Simulation summary

HSEsol run on Al31MoSb8As24 [Cm] finished: unit cell volume (Z = 2) = 3087 Å³
PBEsol run on Ba2CuTeO6 [C2/m] finished: volume of the conventional unit cell (40 atoms) = 563.6 Å³, volume per atom = 14.09 Å³
SevenNet-l3i5 (machine-learned potential) run on Zr2CN [P-6m2] finished: unit cell volume (8 atoms) = 103.0 Å³
PET-OMat-S (machine-learned potential) run on Zn3Pd2Ce [P6/mmm] finished: unit-cell volume (6 atoms) = 107.7 Å³
WC run on CdMg2O3 [P2/m] finished: cell volume = 131.2 Å³, number of formula units Z = 2
r2SCAN+rVV10 run on GaRb4Br7 [C2] finished: cell volume V = 881.0 Å³, number of atoms in the cell = 24
r²SCAN run on Ti3Sn2O8 [Pbam] finished: unit cell volume = 940.7 Å³, number of formula units Z = 4
PBEsol run on AlAgSe2 [P-4m2] finished: unit cell volume (Z = 1) = 96.21 Å³, volume per atom = 24.05 Å³
PBEsol run on CoGe2 [P42/mnm] finished: unit cell volume (Z = 2) = 97.71 Å³
SCAN run on SnPb3Se4 [Cmmm] finished: cell volume V = 457.6 Å³, number of formula units Z = 2
r²SCAN run on SnPd2Th2 [Cmmm] finished: unit-cell volume = 242.3 Å³, number of atoms in the cell = 10
r²SCAN run on MgCaK2H6 [Fm-3m] finished: conventional cell volume = 597.6 Å³, number of atoms in the cell = 40, volume per atom = 14.94 Å³
PET-MAD-S 1.6 (machine-learned potential) run on L12 In3Sc finished: volume of the unit cell = 90.27 Å³, number of atoms in the cell = 4
r²SCAN run on WFeP [Pnma] finished: cell volume (12 atoms) = 142.6 Å³
r2SCAN+U run on Ni2Sr3O6 [C2/m] finished: volume of the unit cell (44 atoms) = 581.2 Å³
r2SCAN+rVV10 run on AuIr4Lu [F-43m] finished: cell volume = 399.1 Å³, number of atoms in the cell = 24, volume per atom = 16.63 Å³
r2SCAN+rVV10 run on CdLuCsTe3 [Cmcm] finished: volume of the unit cell = 870.7 Å³, number of formula units Z = 4
r2SCAN+D4 run on Ge2AsS2 [C2/m] finished: unit-cell volume (Z = 4) = 490.2 Å³, volume per atom = 24.51 Å³
r²SCAN run on Pb2BiSbO8 [Cmmm] finished: cell volume V = 337.4 Å³, number of atoms in the cell = 24
B3LYP run on Zn2EuP2 [P-3m1] finished: cell volume = 106.2 Å³, number of atoms in the cell = 5
r²SCAN run on Zn3Ag3Ge2 [Pmm2] finished: conventional cell volume (8 atoms) = 132.4 Å³
r²SCAN run on CuKRbBr4 [I-4m2] finished: unit cell volume = 529.3 Å³, number of atoms in the cell = 14
r2SCAN+rVV10 run on ScYLaSrO5Cl [Pcca] finished: unit cell volume (Z = 4) = 624.8 Å³
MACE-MPA-0 (machine-learned potential) run on InAlGa2As3Sb [Cm] finished: cell volume V = 424.1 Å³, number of atoms in the cell = 16, volume per atom = 26.51 Å³